Computed values

[MACE-MPA-0+D3(BJ) (machine-learned potential)] HfZr2O6 (P-31m): unit cell volume = 113.6 Å³, number of formula units Z = 1, volume per atom = 12.63 Å³
[MACE-MPA-0 (machine-learned potential)] Lu2GeSiO7 (Cm): unit cell volume (22 atoms) = 290.8 Å³
[PBEsol] SnSi3 (P-4m2): unit cell volume = 92.75 Å³, number of formula units Z = 1
[rigid-ion Morse (force field)] LiNbO3-type zinc metagermanate: unit cell volume (hexagonal axes) = 283.4 Å³, number of formula units Z = 6
[r²SCAN] PrTaO4 (I41/amd): unit cell volume = 388.6 Å³, number of formula units Z = 4, volume per atom = 16.19 Å³
[SevenNet-l3i5 (machine-learned potential)] alpha-MoB2 (P6/mmm): unit cell volume = 26.65 Å³, number of atoms in the cell = 3
[RPBE] zirconium germanate (ZrGeO4) (Pmma): unit cell volume (12 atoms) = 159.9 Å³
[PBEsol] SnZn2Mg3 (P4/mmm): unit cell volume (6 atoms) = 116.1 Å³, volume per atom = 19.34 Å³